Simulation summary

## CaFe2O4-type BaLa2O4
DFT-r2SCAN results
electron Fröhlich coupling constant: 3.06
electron-polaron binding energy Eb: 177 meV
m*_pol (electron): 1.7 m_e
αh: 7.17
effective longitudinal optical phonon frequency: 56 meV

## SrSnWO6 (P-31c)
DFT-r2SCAN results
electron Fröhlich coupling constant: 3.28
electron-polaron binding energy Eb: 201 meV
αh: 6.99
effective longitudinal optical phonon frequency: 62 meV